| Crystal | Symmetry | Case | Method | Deformation potential constant E1 for electrons [eV] |
|---|---|---|---|---|
| Ag2CdSnTe4 | I-4 | temperature: 600, bands: hse06, carriers: electrons, doping: 19 | strained cells' levels (r²SCAN, without spin-orbit coupling) | 4.5 |
| NaInSb2 | P-421m | temperature: 600, bands: hse06, carriers: electrons, doping: 19 | strained cells' levels (r²SCAN, without spin-orbit coupling) | 1.3 |